## GeSi in Pmma
r²SCAN results
mean onsite force constant of the germanium atoms: 199 N/m
mean onsite force constant of the silicon atoms: 208 N/m

## CaCoFeF6 in P4_2nm
r2SCAN+U results
mean onsite force constant of the calcium atoms: 170 N/m
mean onsite force constant of the cobalt atoms: 197 N/m
mean onsite force constant of the iron atoms: 178 N/m
mean onsite force constant of the fluorine atoms: 100 N/m

## LaAl(PO4)2 in P-3
r²SCAN results
mean onsite force constant of the lanthanum atoms: 139 N/m
mean onsite force constant of the aluminum atoms: 332 N/m
mean onsite force constant of the phosphorus atoms: 1062 N/m
mean onsite force constant of the oxygen atoms: 370 N/m

## Li2C2N8·2H2O in P-1
r2SCAN+rVV10 results
mean onsite force constant of the lithium atoms: 79 N/m
mean onsite force constant of the carbon atoms: 846 N/m
mean onsite force constant of the oxygen atoms: 519 N/m
mean onsite force constant of the nitrogen atoms: 610 N/m
mean onsite force constant of the hydrogen atoms: 238 N/m

## HfTiN2 in I4_1/amd
r²SCAN results
mean onsite force constant of the hafnium atoms: 279 N/m
mean onsite force constant of the titanium atoms: 140 N/m
mean onsite force constant of the nitrogen atoms: 221 N/m

## Hf3O3N2 in Cm
r²SCAN results
mean onsite force constant of the hafnium atoms: 366 N/m
mean onsite force constant of the oxygen atoms: 214 N/m
mean onsite force constant of the nitrogen atoms: 280 N/m

## KMgIrCl6 in P-31c
r2SCAN+rVV10 results
mean onsite force constant of the potassium atoms: 34 N/m
mean onsite force constant of the magnesium atoms: 97 N/m
mean onsite force constant of the iridium atoms: 373 N/m
mean onsite force constant of the chlorine atoms: 101 N/m

## Sr3EuCl8 in I4/mmm
r2SCAN+rVV10 results
mean onsite force constant of the strontium atoms: 70 N/m
mean onsite force constant of the europium atoms: 67 N/m
mean onsite force constant of the chlorine atoms: 55 N/m

## BaAg2SnF8 in P2/m
r²SCAN results
mean onsite force constant of the silver atoms: 53 N/m
mean onsite force constant of the barium atoms: 99 N/m
mean onsite force constant of the tin atoms: 538 N/m
mean onsite force constant of the fluorine atoms: 105 N/m

## HfNH in F-43m
r²SCAN results
mean onsite force constant of the hafnium atoms: 270 N/m
mean onsite force constant of the nitrogen atoms: 242 N/m
mean onsite force constant of the hydrogen atoms: 85 N/m

## SrCaSi in Pnma
r²SCAN results
mean onsite force constant of the strontium atoms: 51 N/m
mean onsite force constant of the calcium atoms: 71 N/m
mean onsite force constant of the silicon atoms: 68 N/m

## C18H20CoN4O6 in P-1
r2SCAN+rVV10 results
mean onsite force constant of the nitrogen atoms: 741 N/m
mean onsite force constant of the hydrogen atoms: 235 N/m
mean onsite force constant of the cobalt atoms: 191 N/m
mean onsite force constant of the carbon atoms: 811 N/m
mean onsite force constant of the oxygen atoms: 452 N/m

## Sr2SnO(PO4)2 in C2/c
r²SCAN results
mean onsite force constant of the strontium atoms: 100 N/m
mean onsite force constant of the tin atoms: 448 N/m
mean onsite force constant of the phosphorus atoms: 1003 N/m
mean onsite force constant of the oxygen atoms: 321 N/m

## BeAs2 in P2_1/c
r²SCAN results
mean onsite force constant of the beryllium atoms: 136 N/m
mean onsite force constant of the arsenic atoms: 190 N/m

## SrHfWO6 in P-31c
r²SCAN results
mean onsite force constant of the strontium atoms: 90 N/m
mean onsite force constant of the hafnium atoms: 386 N/m
mean onsite force constant of the tungsten atoms: 624 N/m
mean onsite force constant of the oxygen atoms: 230 N/m

## vacancy-ordered double perovskite Cs2TeI6
r2SCAN+rVV10 results
mean onsite force constant of the cesium atoms: 14 N/m
mean onsite force constant of the tellurium atoms: 137 N/m
mean onsite force constant of the iodine atoms: 41 N/m